r²SCAN+U+rVV10 gives rhombohedral MnHgCl4 (R-3m) a unit cell volume (hexagonal axes, Z = 3) of 434.9 Å³ and a volume per atom of 24.16 Å³.
HSE06 gives orthorhombic Y4Te3Se5 (Fmm2) a volume of the conventional unit cell of 1203 Å³ and a number of atoms in the cell of 48.
SevenNet-0 (machine-learned potential) gives Pb2SSe (R-3m) a volume of the unit cell (hexagonal axes, 12 atoms) of 342.8 Å³.
PET-MAD-S 1.6 (machine-learned potential) gives tetragonal InNb (I41/amd) a unit-cell volume of 157.6 Å³, a number of atoms in the cell of 8 and a volume per atom of 19.70 Å³.